r2SCAN+rVV10 predicts that Sr2Sb [I4/mmm] has a states at the Fermi level per eV per atom of its element (Sr 4d) of 0.27, a states at the Fermi level per eV per atom of its element (Sb 5s) of 0.006 and a states at the Fermi level per eV per atom of its element (Sb 5p) of 0.046.

DFT (r2SCAN) gives D023 MnPd$_3$ [I4/mmm, #139] a states at the Fermi level per eV per atom of its element (Mn 3d) of 0.17 and a states at the Fermi level per eV per atom of its element (Pd 4d) of 0.82.

DFT (r2SCAN) predicts that Mg3Cu8Zn [R3m] has a states at the Fermi level per eV per atom of its element (Cu 3d) of 0.099 and a states at the Fermi level per eV per atom of its element (Zn 3d) of 0.005.

DFT (r2SCAN) predicts that Mg$_4$Pd$_{15}$Sn [P4/mmm, #123] has a states at the Fermi level per eV per atom of its element (Pd 4d) of 0.91, a states at the Fermi level per eV per atom of its element (Sn 5s) of 0.13 and a states at the Fermi level per eV per atom of its element (Sn 5p) of 0.20.

DFT (r2SCAN) predicts that Sr$_2$Ni$_3$PtSb$_4$ [P-4m2, #115] has a states at the Fermi level per eV per atom of its element (Sr 4d) of 0.36, a states at the Fermi level per eV per atom of its element (Ni 3d) of 0.68, a states at the Fermi level per eV per atom of its element (Pt 5d) of 0.43, a states at the Fermi level per eV per atom of its element (Sb 5s) of 0.063 and a states at the Fermi level per eV per atom of its element (Sb 5p) of 0.42.

DFT (r2SCAN) gives Ti$_6$NbPd$_5$ [Immm, #71] a states at the Fermi level per eV per atom of its element (Ti 3d) of 1.45, a states at the Fermi level per eV per atom of its element (Nb 4d) of 0.33 and a states at the Fermi level per eV per atom of its element (Pd 4d) of 0.34.

DFT (r2SCAN) gives Sc$_{11}$Fe$_4$Ga$_9$ [Cmmm, #65] a states at the Fermi level per eV per atom of its element (Sc 3d) of 0.46, a states at the Fermi level per eV per atom of its element (Fe 3d) of 0.46, a states at the Fermi level per eV per atom of its element (Ga 4s) of 0.010 and a states at the Fermi level per eV per atom of its element (Ga 4p) of 0.18.

DFT (r2SCAN) gives Ti$_4$CrFe$_3$ [P4/mmm, #123] a states at the Fermi level per eV per atom of its element (Ti 3d) of 0.41, a states at the Fermi level per eV per atom of its element (Cr 3d) of 0.88 and a states at the Fermi level per eV per atom of its element (Fe 3d) of 0.24.

r2SCAN+rVV10 predicts that KReBr$_6$ [C2/c, #15] has a states at the Fermi level per eV per atom of its element (Re 5d) of 1.19 and a states at the Fermi level per eV per atom of its element (Br 4p) of 0.26.

DFT (r2SCAN) gives CaMg2Rh [Cmcm] a states at the Fermi level per eV per atom of its element (Ca 3d) of 0.36 and a states at the Fermi level per eV per atom of its element (Rh 4d) of 0.34.

DFT (r2SCAN) predicts that La$_3$Ag$_2$Ga$_9$ [Immm, #71] has a states at the Fermi level per eV per atom of its element (La 5d) of 0.60, a states at the Fermi level per eV per atom of its element (La 4f) of 0.097, a states at the Fermi level per eV per atom of its element (Ag 4d) of 0.067, a states at the Fermi level per eV per atom of its element (Ga 4s) of 0.058 and a states at the Fermi level per eV per atom of its element (Ga 4p) of 0.20.

DFT (r2SCAN) gives CoPt$_4$ [I4/mmm, #139] a states at the Fermi level per eV per atom of its element (Co 3d) of 1.14 and a states at the Fermi level per eV per atom of its element (Pt 5d) of 0.91.

DFT (r2SCAN) gives LaNi3In2 [P-62m] a states at the Fermi level per eV per atom of its element (La 5d) of 0.85, a states at the Fermi level per eV per atom of its element (La 4f) of 0.082, a states at the Fermi level per eV per atom of its element (Ni 3d) of 0.85, a states at the Fermi level per eV per atom of its element (In 5s) of 0.062 and a states at the Fermi level per eV per atom of its element (In 5p) of 0.50.

DFT (r2SCAN) predicts that Hf$_3$Cu$_2$Zn$_4$ [C2/m, #12] has a states at the Fermi level per eV per atom of its element (Hf 5d) of 1.54, a states at the Fermi level per eV per atom of its element (Cu 3d) of 0.21 and a states at the Fermi level per eV per atom of its element (Zn 3d) of 0.025.

DFT (r2SCAN) gives V$_4$Ga$_2$C [Fd-3m, #227] a states at the Fermi level per eV per atom of its element (V 3d) of 0.56, a states at the Fermi level per eV per atom of its element (Ga 4s) of 0.004, a states at the Fermi level per eV per atom of its element (Ga 4p) of 0.063 and a states at the Fermi level per eV per atom of its element (C 2p) of 0.053.

r2SCAN+rVV10 gives Ca$_2$La$_4$Sb$_3$O$_2$ [I4/mmm, #139] a states at the Fermi level per eV per atom of its element (Ca 3d) of 0.036, a states at the Fermi level per eV per atom of its element (La 5d) of 0.53, a states at the Fermi level per eV per atom of its element (La 4f) of 0.063, a states at the Fermi level per eV per atom of its element (Sb 5s) of 0.001, a states at the Fermi level per eV per atom of its element (Sb 5p) of 0.034 and a states at the Fermi level per eV per atom of its element (O 2p) of 0.014.